Crystal  Symmetry  experiment  Method  Shear modulus (isotropic average) [GPa]  Isotropic modulus of elasticity E [GPa]  ν (polycrystalline)  Stiffness matrix element C11 [GPa]  Stiffness matrix element C12 [GPa]  Stiffness matrix element C13 [GPa]
yttrium dialuminide (YAl2)  Fd-3m, #227  C11 171 GPa  SCAN  63.7  153  0.198  184  34.5  34.5